DFT results

ScFe6Ge6 in P6/mmm, (0001) surface, ending in half a plane of Ge over Ge by r2SCAN → Δz of surface Ge (positive away from the slab center) 0.10 Å
Li3TaO4(001) on a cubic CdS(100) substrate by r2SCAN+rVV10 with HSE06 band edges → band offset VBM(Li3TaO4) − VBM(CdS) -1.39 eV, band offset CBM(Li3TaO4) − CBM(CdS) 2.66 eV
Fe(110) contact to single-layer SnO by r2SCAN+rVV10 → energy per unit area to separate the interface into unrelaxed slabs 1.751 J m-2, height of the monolayer above the substrate surface 2.345 Å, WF of the contact 4.925 eV, ΔE_vac on adding the sheet -1.078 eV
tetragonal Rb4SiS4 in P42/nmc, no. 137 by r2SCAN+rVV10 shifted to the HSE06 gap → optical absorption edge at 1 μm⁻¹ (direct transitions only) 4.29 eV, calculated absorption edge offset above E_g 0.44 eV, optical absorption edge at 10 μm⁻¹ (direct transitions only) 4.79 eV, α_dir(589 nm) 0.00 per μm, ideal PCE at 0.5 μm absorber thickness (direct transitions only) 0.0 %
monoclinic GaCa2GeN in P21/m, no. 11 by r2SCAN shifted to the HSE06 gap → refractive index at 589 nm for light polarized along b 3.93, refractive index n for 589 nm light polarised at 6° to the c axis 2.93, n (λ = 589 nm, E nearly ⊥ bc) 3.87
orthorhombic Sc3As2S in Immm, no. 71 by r2SCAN → Sc-projected mean phonon frequency 197 cm⁻¹, As-projected mean phonon frequency 180 cm⁻¹, S-projected mean phonon frequency 239 cm⁻¹
orthorhombic AlIn2Ca3 in Cmmm, no. 65 by r2SCAN → elastic modulus c44 43.5 GPa, elastic modulus c55 43.7 GPa, elastic modulus c66 8.9 GPa
orthorhombic IrAl2O6 in Pnnm, no. 58 by r2SCAN → average volume per atom 10 Å^3/atom
orthorhombic PtPd2Cs2Se4 in Fmmm, no. 69 by r2SCAN → mean high-frequency relative permittivity 6.422, long-wavelength refractive index n_∞ averaged over polarisation directions 2.534
triclinic InBr2Cl in P1, no. 1 by r2SCAN+rVV10 → min. optical phonon freq. at Γ (imag. as negative) 58.92 cm⁻¹
Ga4Si in I4/m by MACE-MPA-0 (machine-learned potential) (remark: doubtful: it relaxed to a cell whose proportions differ from the given one's by over 8%; without LO-TO splitting) → highest phonon wavenumber at q = 0 (without LO–TO splitting) 158 cm⁻¹
Au(001) on Li2O(110) (antifluorite structure) by r2SCAN+rVV10 (remark: this method failed a lab check: a work of adhesion's change between two substrates) → work of interfacial separation per unit area 0.93 J m-2, work of adhesion (capped at twice the metal surface energy) 0.93 J m-2, θ_c 109 °
amorphous Co0.62Zr0.09Mo0.06B0.23 by r2SCAN (remark: a learned potential made the glass) → mass density (ρ) 8.128 g/cm³, energy of formation from the elements -0.061 eV atom⁻¹
Ba2Pt4Ga3Sb in C222, neutral Ga vacancy (4-fold site), 30-atom cell by HSE06 → average DOS within approximately ±0.4 eV of the Fermi level 0.365 states/eV per atom
tetragonal CrFeCoO4 in P4122, no. 91 by r2SCAN+U → zz component of the Cr electric-field-gradient tensor in its principal axis system -0.78 ×10²¹ V/m², EFG asymmetry (Cr) 0.35, size of the Cr NMR quadrupolar coupling C_Q 2.83 MHz, highest zero-field quadrupole resonance frequency of the Cr nuclei 1.44 MHz
tetragonal Ga2SbP in P-4m2, no. 115 by r2SCAN and r2SCAN+rVV10 → optical dielectric constant 12.4, ionic dielectric constant 1.84, index of refraction (n) 3.52, birefringence Δn 0.043, normal-incidence reflectance below the band gap 0.311, electronic polarisability 18.2 Å³ per formula unit
cubic MnCo3Se4 in P-43m, no. 215, at T = 600 K by r2SCAN → lattice component of thermal conductivity (κ_l) 3.3 W/m·K, isotopically pure lattice thermal conductivity 3.3 W/m·K, κ_ph with boundary scattering for 100 nm grains 2.1 W/m·K, phonon thermal diffusivity 1.7 mm²/s, heat capacity at constant volume (C_v) 1.90 MJ/(m³ K), anharmonic phonon line width in % of frequency (heat-capacity-weighted average) 2.1
orthorhombic C3H5N3O8 in Cmc21, no. 36 by HSE06+D3(BJ) → calculated lowest direct bandgap 5.786 eV
tetragonal InAu2Tb2 in P4/mbm, no. 127 by r2SCAN → maximum ρλ over the transport axes 27.1 ×10⁻¹⁶ Ω m²
orthorhombic AuLiRb2H4 in Fddd, no. 70 by r2SCAN → energy separation between the two highest valence bands 0.08 eV
monoclinic HfNpSr2O6 in C2/m, no. 12 by r2SCAN shifted to the HSE06 gap → long-wavelength index of refraction 1.94, optical dielectric constant 3.77, index of refraction at 589 nm 1.97, static electronic birefringence 0.020, birefringence Δn at 589 nm 0.020, constringence 41
rhombohedral indium(II) telluride (InTe) in R-3m, no. 166, Se_Te, optimal growth conditions for forming the defect by r2SCAN+rVV10 with HSE06 band edges → ΔE_f(q = 0) with the Fermi energy at the VBM 0.09 eV
NiGeTaO6 in P42nm by r2SCAN+U → effective hole mass parallel to the ab plane 2.0 m_0, hole effective mass along the c axis 1.9 m_0
Na2SO3 in P-3 by r2SCAN → maximum phonon wavenumber 1040 cm⁻¹, highest LO phonon frequency at Γ 1040 cm⁻¹, average phonon frequency ⟨ω⟩ 360 cm⁻¹, first-moment Debye temperature 691 K, largest frequency gap in the phonon band structure 302 cm⁻¹, zero-point vibrational energy 67.0 meV atom⁻¹